## NaLiFe2Sb2 [P4mm]
DFT-PBEsol results
volume of the conventional unit cell (6 atoms): 119.3 Å³

## ScMgRh4Ga2 [P4/mmm, No. 123]
DFT-r2SCAN results
volume of the unit cell (Z = 1): 114.6 Å³

## ErMn2B6 [Immm, No. 71]
DFT-r2SCAN results
volume of the conventional unit cell: 162.0 Å³
number of atoms in the cell: 18

## Ga2AlAsSb2 [Imm2]
r2SCAN+rVV10+SOC results
volume of the unit cell: 318.5 Å³
number of formula units Z: 2

## La2ReO5 [C2/m]
DFT-r2SCAN results
unit-cell volume: 484.2 Å³
number of formula units Z: 4
volume per atom: 15.13 Å³

## BaSrY2O5 [P1, No. 1]
DFT-PBEsol results
cell volume: 147.8 Å³
number of formula units Z: 1

## Li4VH4 [I4/m, No. 87]
DFT-PBEsol results
remark: not the ground state
unit-cell volume: 165.6 Å³
number of formula units Z: 2

## ErPtP [F-43m, No. 216]
PET-OMat-S (machine-learned potential) results
unit cell volume (Z = 4): 246.4 Å³

## C15 LuNi2
DFT-PBEsol results
unit cell volume: 338.7 Å³
number of formula units Z: 8

## ZrPdSi2 [Pmn21, No. 31]
PET-OMAD-S (machine-learned potential) results
volume of the conventional unit cell (Z = 2): 123.1 Å³

## Ru7Nb3O20 [Cmm2]
DFT-r2SCAN results
unit-cell volume (60 atoms): 656.4 Å³

## LaPt2Ge2 [I4/mmm, No. 139]
SevenNet-0 (machine-learned potential) results
cell volume V (Z = 2): 201.8 Å³

## VMoIrCu [Pmmm, No. 47]
WC results
unit cell volume: 53.54 Å³
number of atoms in the cell: 4

## Zr4Al2CN [P-3m1, No. 164]
DFT-PBEsol results
unit-cell volume: 132.4 Å³
number of formula units Z: 1

## TaTiWMo [P4mm, No. 99]
DFT (LDA) results
cell volume V: 62.16 Å³
number of formula units Z: 1

## Pt2Cu [P63/mmc, No. 194]
DFT-HSE06 results
unit cell volume: 85.34 Å³
number of atoms in the cell: 6
volume per atom: 14.22 Å³

## VNb2CN2 [I4/mmm, No. 139]
DFT-r2SCAN results
unit-cell volume: 124.9 Å³
number of atoms in the cell: 12

## Mo3Cu2Al [P4/mmm, No. 123]
PET-OMat-S (machine-learned potential) results
cell volume V (Z = 1): 85.71 Å³
volume per atom: 14.29 Å³

## BaCaBi2O4I2 [Amm2, No. 38]
MACE-MPA-0 (machine-learned potential) results
unit cell volume (20 atoms): 488.4 Å³

## PbHgS2 [R-3m, No. 166]
r2SCAN+rVV10 results
unit cell volume (hexagonal axes, Z = 3): 279.0 Å³

## vanadium antimonate (VSbO4) [Pbcn, No. 60]
r2SCAN+rVV10 results
cell volume (24 atoms): 314.4 Å³
volume per atom: 13.10 Å³

## Zr2Ta2NbCo [C2/m, No. 12]
DFT-r2SCAN results
volume of the unit cell (12 atoms): 223.5 Å³
volume per atom: 18.63 Å³

## magnesium silicon nitride (MgSiN2) [P-6m2, No. 187]
DFT-r2SCAN results
unit cell volume (4 atoms): 38.95 Å³
volume per atom: 9.737 Å³

## Au3In [I4/mmm, No. 139]
MACE-MPA-0 (machine-learned potential) results
unit cell volume (Z = 2): 152.1 Å³

## Sc3Mg [P63/mmc, No. 194]
DFT-r2SCAN results
conventional cell volume: 194.2 Å³
number of atoms in the cell: 8

## ScZn3InO6 [R3m, No. 160]
DFT-PBEsol results
unit-cell volume (hexagonal axes): 409.7 Å³
number of formula units Z: 3

## CdZn3S3Se [Pmm2, No. 25]
SevenNet-l3i5+D3(BJ) (machine-learned potential) results
unit cell volume: 173.1 Å³
number of formula units Z: 1

## zinc-blende cobalt mononitride
DFT-r2SCAN results
unit cell volume: 75.15 Å³
number of formula units Z: 4

## Cu9InSn2 [P-6m2, No. 187]
AM05 results
conventional cell volume (12 atoms): 176.3 Å³

## SrCaFeNbO6 [F-43m, No. 216]
DFT-PBE results
unit cell volume: 485.0 Å³
number of atoms in the cell: 40
volume per atom: 12.12 Å³

## Na14Cu7Ti5Sn2O28 [P2/m, No. 10]
r2SCAN+U results
volume of the conventional unit cell: 617.7 Å³
number of formula units Z: 1
volume per atom: 11.03 Å³

## RuNi2Ge4 [R-3m]
DFT-PBEsol results
unit cell volume (hexagonal axes): 310.5 Å³
number of formula units Z: 3